Q: What does DFT-r2SCAN give for EuCo9Si2 (space group I41/amd)?
A: The maximum on-site magnetic moment is 6.72 Bohr magnetons, the μ0M is 0.46 T, the absolute value of the spin polarization at EF is 50 % and the ferromagnetic stabilization energy relative to the lowest competing magnetic order is -42 meV per magnetic atom.

Task: estimate the r2SCAN+rVV10 result for KSbP2Se6 (space group P2_1).
Answer: hole eff. mass (3° from [10−1]) 1.5 m0, hole eff. mass (18° from [101]) 3.3 m0 and m*h,b 3.8 m0

Task: estimate the DFT-r2SCAN result for Au6SrBa12 (space group Im-3).
Answer: barium electric field gradient (Vzz) -3.32 ×10²¹ V/m², Ba quadrupolar asymmetry parameter ηQ 0.62, magnitude of the Ba quadrupole coupling constant 19.0 MHz, position of the highest-frequency peak in the barium NQR spectrum 10.1 MHz and strontium electric field gradient (Vzz) 0.00 ×10²¹ V/m²

Task: estimate the r2SCAN+rVV10 result for amorphous Sb21In20Ge6Se53 (remark: a learned potential made the glass).
Answer: specific heat capacity in the harmonic approximation at 500 K 0.260 J g⁻¹ K⁻¹ and specific heat capacity in the harmonic approximation at 600 K 0.261 J g⁻¹ K⁻¹

Q: What does DFT-r2SCAN give for Mn4GeS8 (space group R-3m)?
A: The Mn-3d N(EF) per eV per Mn atom is 0.41, the Ge-4s N(EF) per eV per Ge atom is 0.17, the Ge-4p N(EF) per eV per Ge atom is 0.089 and the S-3p N(EF) per eV per S atom is 0.36.

Task: estimate the r2SCAN+rVV10 with HSE06 band edges result for Vac_Cu in P-copper(I) tetrathiomolybdate (remark: further charges may be stable).
Answer: number of unpaired electrons (q = 0) 1 and number of unpaired electrons (q = -1) 0.00

Task: estimate the DFT-r2SCAN result for Lu2UO6 (space group C2/c).
Answer: net magnetization 0.00 μB/atom

Task: estimate the DFT-r2SCAN result for BiHfSbO6 (space group P-31c).
Answer: electron occupation of the 6s subshell per bismuth atom 1.9, DOS-weighted average of E − E_VBM over occupied Bi 6s states -8.45 eV, electron occupation of the 6p subshell per bismuth atom 1.2, DOS-weighted average of E − E_VBM over occupied Bi 6p states -4.25 eV, electron occupation of the 5d subshell per hafnium atom 1.7 and DOS-weighted average of E − E_VBM over occupied Hf 5d states -3.81 eV

Q: What does r2SCAN+U+rVV10 shifted to the HSE06 gap give for Fr2MoCl6 (space group Fm-3m)?
A: The direct absorption coefficient at 589 nm is 0.00 per μm and the ideal solar cell efficiency for a 0.5 μm thick absorber with direct absorption only is 15.8 %.

Q: What does r2SCAN and r2SCAN+rVV10 give for Ag2WS4 (space group P-42m) (remark: signs depend on the cell's orientation)?
A: The ionic contribution to the Pockels coefficient r41 is 0.13 pm/V and the ionic contribution to the Pockels coefficient r63 is 0.36 pm/V.

Task: estimate the DFT-r2SCAN result for GaCa2SbO6 (space group P2_1/c) (T = 600 K).
Answer: third-order force as a percentage of the second-order force for classical thermal displacements 21, percentage contribution of four-phonon processes to the scattering of heat-carrying phonons 14 and percent of lattice heat conduction due to interband phonon tunneling 24

Task: estimate the DFT-r2SCAN result for C26H31N3O6 (space group P1).
Answer: band gap Eg neglecting spin-orbit coupling (r2SCAN) 3.05 eV